DFT results

Task: estimate the DFT (r2SCAN) result for Mg₄NiZn (space group I4/mcm).
Answer: colour CIELAB (L*) 88, colour CIELAB (a*) 0.00, colour CIELAB (b*) -1 and colour CIELAB (C*) 1